Q: What does r2SCAN give for cubic Sr₆HfO₈ (strontium hafnium oxide) (Fm3̄m)?
A: The position of the hole polaron level relative to the valence band edge is 1.70 eV, the self-trapping energy EST of a hole is 0.62 eV and the O-site self-trapped hole (STH) level above the valence band edge is 1.70 eV.

Task: estimate the r2SCAN result for Ca2BeSi2O7 (P-421m).
Answer: position of the hole polaron level relative to the valence band edge 2.78 eV and self-trapping energy EST of a hole 0.98 eV